First-principles data

compound & symmetry & system & method & result & observed \\
\hline
hexagonal Co$_{10}$CuPd & No. 187 & (2,2) superlattice & PBEsol+DMFT & electronic specific heat coefficient 152.5 mJ/(mol K²) & - \\
rhombohedral N$_6$Nb$_4$VZr & No. 146 & - & PBEsol+DMFT & electronic specific heat coefficient 12.25 mJ/(mol K²) & - \\
G-phase Ge$_7$Ni$_{16}$Sc$_6$ & - & - & r2SCAN, quasi-harmonic to first order, at constant pressure, with the electrons' part, if any & heat capacity at constant pressure at 300 K (r2SCAN) 699 J/(mol K) & - \\
Ir3Si4 & Pnma & - & r2SCAN & energy above the hull (EAH) 0.0 meV atom⁻¹; energy of cohesion 6.43 eV/atom; N(E$_F$) 0.11 per eV per atom; bare electronic specific heat coefficient γ 1.82 mJ/(mol K²); mass density 11.27 g cm⁻³; formation energy E$_f$ calculated with spin–orbit coupling (SOC) -0.686 eV/atom & density 11.36 g/cm³ (Rh3Si4 type, powder, X-ray density) \\
orthorhombic CoIr$_3$Si$_2$(110) slab & No. 26 & slab thickness = 6.9 Å & PBEsol+DMFT & electronic specific heat coefficient 23.796 mJ/(mol K²) & - \\
orthorhombic As$_2$Ti & No. 58 & - & r2SCAN & energy above the hull (EAH) 11 meV atom⁻¹; energy of cohesion 4.17 eV/atom; N(E$_F$) 0.18 per eV per atom; bare electronic specific heat coefficient γ 1.29 mJ/(mol K²); mass density 6.36 g cm⁻³ & - \\
tetragonal AlB$_2$Co$_5$Zr$_2$ & No. 127 & - & r2SCAN & energy above the hull (EAH) 22 meV atom⁻¹; energy of cohesion 5.60 eV/atom; N(E$_F$) 0.33 per eV per atom; bare electronic specific heat coefficient γ 7.7 mJ/(mol K²); mass density 7.60 g cm⁻³ & - \\
rhombohedral C$_7$Si$_4$V$_3$ & No. 160 & pressure: 7.5 GPa & PBEsol+DMFT & electronic specific heat coefficient 14.76 mJ/(mol K²) & - \\
ZrSiTe & P4/nmm & - & r2SCAN+rVV10 & specific heat capacity at 300 K 0.285 J/(g K); electronic contribution to the heat capacity 0.3 J/(mol K) & - \\
monoclinic Ba$_3$Pt$_2$Sn$_4$ & No. 12 & - & r2SCAN & energy above the hull (EAH) 53 meV atom⁻¹; energy of cohesion 4.21 eV/atom; N(E$_F$) 0.47 per eV per atom; bare electronic specific heat coefficient γ 9.90 mJ/(mol K²); mass density 7.32 g cm⁻³; formation energy E$_f$ calculated with spin–orbit coupling (SOC) -0.805 eV/atom & - \\
tetragonal MnRu$_4$V$_5$ & No. 123 & - & r2SCAN & energy above the hull (EAH) 55 meV atom⁻¹; energy of cohesion 5.47 eV/atom; N(E$_F$) 0.91 per eV per atom; bare electronic specific heat coefficient γ 21.4 mJ/(mol K²); mass density 8.87 g cm⁻³ & - \\
tetragonal Au$_2$Lu & No. 139 & - & r2SCAN & phonon contribution to the entropy (T = 50 K) 26.7 J/(mol K); phonon contribution to the entropy (T = 100 K) 65.4 J/(mol K); phonon contribution to the entropy (T = 200 K) 113.1 J/(mol K); phonon contribution to the entropy (T = 298 K) 142.2 J/(mol K); phonon contribution to the entropy (T = 600 K) 194.1 J/(mol K); phonon contribution to the entropy (T = 1000 K) 232.2 J/(mol K) & - \\
rhombohedral InLa$_2$Te & No. 166 & - & r2SCAN, quasi-harmonic to first order, at constant pressure, with the electrons' part, if any & heat capacity at constant pressure at 300 K (r2SCAN) 100.8 J/(mol K) & - \\
monoclinic K$_2$MnP$_2$S$_6$ & No. 14 & - & r2SCAN+rVV10 & phonon contribution to the entropy (T = 50 K) 53 J/(mol K); phonon contribution to the entropy (T = 100 K) 134 J/(mol K); phonon contribution to the entropy (T = 200 K) 262 J/(mol K); phonon contribution to the entropy (T = 298 K) 353 J/(mol K); phonon contribution to the entropy (T = 600 K) 530 J/(mol K); phonon contribution to the entropy (T = 1000 K) 668 J/(mol K) & - \\
cubic Cr$_4$Cu$_3$O$_{12}$Zn & No. 204 & - & r2SCAN+U & energy above the hull (EAH) 128 meV atom⁻¹; N(E$_F$) 0.49 per eV per atom; bare electronic specific heat coefficient γ 23.0 mJ/(mol K²); mass density 5.83 g cm⁻³ & - \\
rhombohedral Cr$_3$Te$_4$ & No. 148 & - & PBEsol+DMFT & electronic specific heat coefficient 7.035 mJ/(mol K²) & - \\
rhombohedral AuCoGe$_2$ & No. 166 & - & r2SCAN & energy above the hull (EAH) 144 meV atom⁻¹; energy of cohesion 3.89 eV/atom; N(E$_F$) 0.38 per eV per atom; bare electronic specific heat coefficient γ 3.60 mJ/(mol K²); mass density 10.36 g cm⁻³; formation energy E$_f$ calculated with spin–orbit coupling (SOC) 0.089 eV/atom & - \\
tetragonal La$_4$Ni$_3$RuSi$_4$ & No. 115 & - & r2SCAN & energy above the hull (EAH) 40 meV atom⁻¹; energy of cohesion 5.30 eV/atom; N(E$_F$) 0.60 per eV per atom; bare electronic specific heat coefficient γ 16.9 mJ/(mol K²); mass density 6.37 g cm⁻³ & - \\
hexagonal AsPt$_4$Sb$_3$ & No. 187 & - & r2SCAN & energy above the hull (EAH) 83 meV atom⁻¹; energy of cohesion 4.52 eV/atom; N(E$_F$) 0.47 per eV per atom; bare electronic specific heat coefficient γ 8.80 mJ/(mol K²); mass density 12.56 g cm⁻³; formation energy E$_f$ calculated with spin–orbit coupling (SOC) -0.334 eV/atom & - \\
K2BaYF8 & I-4m2 & - & r2SCAN & energy above the hull (EAH) 76 meV atom⁻¹; energy of cohesion 4.74 eV/atom; N(E$_F$) 0.67 per eV per atom; bare electronic specific heat coefficient γ 18.8 mJ/(mol K²); mass density 3.61 g cm⁻³ & - \\
Fe3Sn2S2 & R-3m & - & r2SCAN & energy above the hull (EAH) 111 meV atom⁻¹; energy of cohesion 3.98 eV/atom; N(E$_F$) 0.45 per eV per atom; bare electronic specific heat coefficient γ 7.42 mJ/(mol K²); mass density 6.54 g cm⁻³; formation energy E$_f$ calculated with spin–orbit coupling (SOC) -0.201 eV/atom & - \\
tetragonal BiFe$_4$Pd$_{15}$ & No. 123 & - & r2SCAN & energy above the hull (EAH) 12 meV atom⁻¹; energy of cohesion 4.28 eV/atom; N(E$_F$) 0.42 per eV per atom; bare electronic specific heat coefficient γ 19.8 mJ/(mol K²); mass density 11.26 g cm⁻³; formation energy E$_f$ calculated with spin–orbit coupling (SOC) -0.151 eV/atom & - \\
tetragonal Ni$_2$RuV & No. 123 & - & PBEsol+DMFT & electronic specific heat coefficient 14.732 mJ/(mol K²) & - \\
tetragonal Co$_2$Ga$_3$Mn & No. 123 & - & r2SCAN, harmonic, at constant volume & harmonic heat capacity at 298 K by r2SCAN 139.8 J/(mol K) & - \\